Calculated properties

formula, system, functional, metastable ε(2+/+) − Ev [eV], metastable ε(+/0) − Ev [eV], metastable ε(0/-) − Ev [eV], metastable ε(-/2-) − Ev [eV]
alpha-quartz SiO2, F incorporated on the O sublattice neighboring F incorporated on the O sublattice (FO–FO), r2SCAN meta-GGA, 3.84, 1.19, 6.75, 5.69